First-principles data

Nb₂VZn in No. 123 by r2SCAN => average volume per atom 15.8 Å^3/atom
V₁₂Ga₃Sn in No. 47 by r2SCAN => single-crystal elastic constant C11 247 GPa, single-crystal elastic constant C12 74.9 GPa, single-crystal elastic constant C13 94.8 GPa, single-crystal elastic constant C22 230 GPa, single-crystal elastic constant C23 82.5 GPa, single-crystal elastic constant C33 234 GPa
Ag₄Au₂Sn₃ in No. 12 by r2SCAN => DOS at the Fermi level 0.28 per eV per atom
Ba₂SnSbO₆ in No. 225 by r2SCAN => formation energy from the elements -2.31 eV atom⁻¹
AuPClF₃ in No. 62 by r2SCAN+rVV10 => ΔE(VB1–VB2) 0.00 eV
HgCd4Se4Te in Imm2, on the lattice of HgZn4Se4Te by r2SCAN => lowest optical-branch frequency at the BZ center (negative for an imaginary mode) -41.51 cm-1
CaMn₂HfO₆ in No. 146 by r2SCAN+U => energy separation between the spin-up and spin-down valence band maxima 1.87 eV, width of the fully spin-polarized energy window above the CBM 1.64 eV
Ca₂ZnP₂ in No. 36 by r2SCAN => largest ωLO among the polar modes 353 cm-1
Fe₃Ga₂Si₃ in No. 2 by r2SCAN => iron 3d occupation number per atom 7.2, occupied Fe 3d band center relative to the valence band maximum -2.03 eV, gallium 4s occupation number per atom 1.1, occupied Ga 4s band center relative to the valence band maximum -7.18 eV, gallium 4p occupation number per atom 2.2, occupied Ga 4p band center relative to the valence band maximum -5.04 eV
FeV5(PO4)6 in P1 by r2SCAN+U => energy separation between the spin-up and spin-down valence band maxima 0.08 eV, width of the fully spin-polarized energy window above the CBM 0.04 eV
amorphous hafnium silicon oxynitride (Si/(Hf+Si) = 0.23, N/(N+O) = 0.29) by r2SCAN (remark: a learned potential made the glass) => static relative permittivity 18.208
Bi₃TaO₇ in No. 2, mobile holes (h⁺) by r2SCAN+SOC => Seebeck coefficient α for a doping density of 1e+18/cm³ at 900 K 737 μV K⁻¹, Seebeck coefficient α for a doping density of 1e+19/cm³ at 900 K 539 μV K⁻¹, Seebeck coefficient α for a doping density of 1e+20/cm³ at 900 K 342 μV K⁻¹, Seebeck coefficient α for a doping density of 1e+21/cm³ at 900 K 150 μV K⁻¹
MnAl₂SeS₃ in No. 1, at T = 300 K by r2SCAN => frequency below which phonons contribute 50% of κL in 100 nm grains 59 cm-1, frequency below which phonons contribute 90% of κL in 100 nm grains 139 cm-1
ScZr₂Ru₃ in No. 123 by r2SCAN => unscreened Drude ħω_p 5.27 eV, smallest principal value of unscreened ħω_p 5.07 eV, lowest bulk plasmon energy 11.73 eV, opaque-surface solar absorptance α_sol 46 %, luminous transmittance T_lum for a 10 nm thin film 25 %, spectral extent of optical hyperbolicity 0.00 eV
alpha-PtO2 in P-3m1, holes by r2SCAN+SOC => Seebeck coefficient α for a doping density of 1e+18/cm³ at 900 K 851 μV K⁻¹, Seebeck coefficient α for a doping density of 1e+19/cm³ at 900 K 656 μV K⁻¹, Seebeck coefficient α for a doping density of 1e+20/cm³ at 900 K 458 μV K⁻¹, Seebeck coefficient α for a doping density of 1e+21/cm³ at 900 K 260 μV K⁻¹
Fe5Ga2Si in I4/mmm by r2SCAN => Fe-3d N(EF) per eV per Fe atom 0.65, Ga-4s N(EF) per eV per Ga atom 0.033, Ga-4p N(EF) per eV per Ga atom 0.17, Si-3p N(EF) per eV per Si atom 0.37
BaTeF₆ in No. 12 by PBEsol => D_calc 3.152 g/cm3, average nearest-neighbour interatomic distance 2.142 Å, lattice parameter along the a axis 11.35 Å, b 6.572 Å, lattice parameter c 6.556 Å, conventional-cell β 125.3 degrees
KCrF₃ in No. 123 by r2SCAN+SOC => magnetocrystalline anisotropy K 0.99 MJ/m³, MCA energy 0.45 meV per magnetic atom
Rb₅AsS₄Br₂ in No. 38 by r2SCAN+rVV10 => total magnetic moment per atom 0.00 μB/atom
stannite Ag₂CdSnSe₄, n-type carriers by r2SCAN+SOC (remark: The undoped crystal's own electrons and holes change the coefficient by 10 μV/K or more up to 10¹⁸ per cm³ at 600 K and up to 10¹⁹ at 900 K, and the second set's often at heavier doping and lower temperature too. Those values hang on the gap, and on giving electrons and holes the same relaxation time. r2SCAN usually makes a gap too narrow. HSE06 gives these bands a gap of 0.65 eV) => Seebeck coefficient α for a doping density of 1e+18/cm³ at 900 K -87 μV K⁻¹, Seebeck coefficient α for a doping density of 1e+19/cm³ at 900 K -111 μV K⁻¹
monoclinic ZrO₂ (110) grown on thortveitite-type In₂Si₂O₇ (110) by r2SCAN+rVV10 with HSE06 band edges => VBO (ZrO₂ − In₂Si₂O₇) 0.628 eV, CBO (ZrO₂ − In₂Si₂O₇) 1.05 eV
LaIrCuAl5 in Imm2 by r2SCAN => zz component of the La electric-field-gradient tensor in its principal axis system 14.1 ×10²¹ V/m², EFG asymmetry parameter η at the La site 0.02, magnitude of the La quadrupole coupling constant 70.1 MHz, highest pure quadrupole resonance frequency of lanthanum 15.0 MHz, zz component of the Cu electric-field-gradient tensor in its principal axis system 1.09 ×10²¹ V/m², EFG asymmetry parameter η at the Cu site 0.86
YbNi2Si2 in I4/mmm, +1.5% biaxial strain in the (100) plane by MACE-MPA-0 (machine-learned potential) (remark: without LO-TO splitting) => top zone-centre optical mode 335 cm-1
Sr3MoO6 in P21/c, (010) surface, ending in O over O and SrO by r2SCAN => calculated band gap energy at the crystal face 1.81 eV